Computed values

r2SCAN+U run on SrCo3(P2O7)2 [P2_1/c, monoclinic] finished: rms displacement along one axis at 298 K (Sr) = 0.092 Å, rms displacement along one axis at 298 K (Co) = 0.077 Å, rms displacement along one axis at 298 K (P) = 0.068 Å, rms displacement along one axis at 298 K (O) = 0.088 Å
DFT-r2SCAN run on VCo3 [Pm-3m, cubic] finished: rms displacement along one axis at 298 K (V) = 0.071 Å, rms displacement along one axis at 298 K (Co) = 0.067 Å
DFT-r2SCAN run on NbNiP [Pnma] finished: rms displacement along one axis at 298 K (Nb) = 0.058 Å, rms displacement along one axis at 298 K (Ni) = 0.069 Å, rms displacement along one axis at 298 K (P) = 0.062 Å
r2SCAN+U run on double perovskite NiMnSc2O6 finished: rms displacement along one axis at 298 K (Ni) = 0.061 Å, rms displacement along one axis at 298 K (Mn) = 0.054 Å, rms displacement along one axis at 298 K (Sc) = 0.070 Å, rms displacement along one axis at 298 K (O) = 0.075 Å
r2SCAN+rVV10 run on CsYbS2 [R-3m, rhombohedral] finished: rms displacement along one axis at 298 K (Cs) = 0.125 Å, rms displacement along one axis at 298 K (Yb) = 0.085 Å, rms displacement along one axis at 298 K (S) = 0.093 Å
DFT-r2SCAN run on CaAl4O7 [C2/c, monoclinic] finished: rms displacement along one axis at 298 K (Ca) = 0.085 Å, rms displacement along one axis at 298 K (Al) = 0.071 Å, rms displacement along one axis at 298 K (O) = 0.087 Å
r2SCAN+U run on Y2AlVO6 [P2_1/c, monoclinic] finished: rms displacement along one axis at 298 K (Y) = 0.064 Å, rms displacement along one axis at 298 K (Al) = 0.058 Å, rms displacement along one axis at 298 K (V) = 0.054 Å, rms displacement along one axis at 298 K (O) = 0.070 Å
r2SCAN+rVV10 run on MgGa2Te4 [I-42m, tetragonal] finished: rms displacement along one axis at 298 K (Mg) = 0.132 Å, rms displacement along one axis at 298 K (Ga) = 0.121 Å, rms displacement along one axis at 298 K (Te) = 0.118 Å